1. Mg3Al2Se6 (R3): hybrid DFT (HSE06) calculated electronic band gap 3.16 eV
2. orthorhombic Cd1 Cu2 Ge1 Se2 Te2 (Fmm2, #42): hybrid DFT (HSE06) calculated electronic band gap 0.59 eV
3. tetragonal Cr1 Cu2 Se4 (I-42m, #121): hybrid DFT (HSE06) calculated electronic band gap 0.87 eV
4. Cs2KAsBr6 (Fm-3m): hybrid DFT (HSE06) calculated electronic band gap 3.68 eV
5. trigonal Se3 Y2 (P-3m1, #164), strained +2.25% in shear between [1-100] and [0001]: GW (G0W0@PBEsol) calculated electronic band gap 1.93 eV
6. tetragonal Al2 La1 Lu1 O6 (P4/mmm, #123), at 3 GPa: hybrid DFT (HSE06) calculated electronic band gap 4.72 eV
7. trigonal Ag1 Lu1 Mo2 O8 (P-3m1, #164), at 20 GPa: rev-vdW-DF2 calculated electronic band gap 2.52 eV; vs observed: Ag1 Lu1 Mo2 O8 (scheelite-type, I41/a) at ambient pressure: band gap = 3.08 eV
8. orthorhombic Lu1 O3 (Cmcm, #63), +2% isotropic strain within the (001) plane: optB88-vdW calculated electronic band gap 0.00 eV
9. trigonal Fe1 O6 Pb1 Pt1 (P-3, #147): hybrid DFT (HSE06) calculated electronic band gap 0.96 eV
10. orthorhombic Ba1 Ca2 Mg1 Se4 (Cmcm, #63): r²SCAN+rVV10 calculated electronic band gap 2.30 eV
11. rhombohedral As4 Hg1 In4 Se1 (R3m, #160): r²SCAN+rVV10 calculated electronic band gap 0.00 eV
12. cubic Co1 Ir1 Si1 Ti1 (F-43m, #216): DFT (r2SCAN) calculated electronic band gap 0.22 eV
13. hexagonal Pd1 Pt2 Zn3 Zr3(10-10) surface (P-62m, #189), 18.6 Å thick film: hybrid DFT (HSE06) calculated electronic band gap 0.00 eV
14. orthorhombic O10 Sn3 Sr4 (Pbca, #61): hybrid DFT (HSE06) calculated electronic band gap 3.88 eV
15. trigonal Ca2 Ge1 Ni4 Si1 (P-3m1, #164): DFT (r2SCAN) calculated electronic band gap 0.00 eV
16. MoNi9As2 (P4/mmm): DFT (LDA) calculated electronic band gap 0.00 eV